First-principles data

At the DFT (PBEsol) level, RbMgTlF4 (#107) (+2.4% biaxial strain in (001), no Poisson relaxation) shows a softest optical mode frequency at q = 0 (negative if unstable) of 37.96 1/cm, a mean high-frequency relative permittivity of 2.700, a long-wavelength index of refraction (isotropic average) of 1.643 and a birefringence (n_e − n_o) of -0.055.